First-principles data

cubic WNa2O4 was studied in DFT (r2SCAN), where its EFG asymmetry (O) equals 0.00, its absolute value of the nuclear quadrupole coupling constant of oxygen equals 1.34 MHz and its highest O NQR frequency equals 0.401 MHz.
Within r2SCAN+rVV10, LaZn(110) deposited on GaP(110) is found to have a minimum interfacial distance of 2.67 Å and an interface dipole of -1.39 eV.